Crystal  Symmetry  System  Method  net magnetic moment μ [Bohr magnetons per atom]  experimental value
CoPd  Pmma  biaxial ε_∥ = -3%, (001) plane  DFT (PBEsol)  1.11  unstrained CoPd (phase not stated): saturation moment per atom 1.16 μB
TiWB2  Pmc21  -  DFT (PBEsol)  0.00  -
Sr4SnRuO8  P4/mmm  -  r2SCAN meta-GGA  0.15  -
LaAu3In4  P4/mmm  -  r²SCAN+rVV10  0.00  -
CrTiF5  C2/m  -  r²SCAN+U  0.00  CrTiF5 (C2/c): saturation moment per atom 0.254 μB
HgIn2Te4  R-3m  -  optB86b-vdW  0.00  -
HfFeZn2Ag2  P-4m2  2 + 2 superlattice  AM05  0.28  -
perovskite KNiF3  Pm-3m  -0.75% biaxial strain in the (001) plane  WC  0.00  -
CoSn  Pm-3m  -  vdW-DF-cx  0.29  -
FeNi2Ga  P4/mmm  -  HSEsol  0.99  FeNi2Ga (orthorhombic martensite): saturation moment per atom 0.792 μB (5 K)
Na4Mn3TaS8  R-3m  -  r2SCAN meta-GGA  0.29  -
MoSeS  P-3m1  -  r²SCAN+D4  0.00  -
VMn2Si  P4/mmm  +3% biaxial strain in the (001) plane  WC  0.22  -
CsCuFeF6  P-1  -  r²SCAN+U  0.00  -
MoBO3  R-3c  -  r2SCAN meta-GGA  0.00  -
KCrP2O7  P2_1/c  -  r²SCAN+U  0.00  -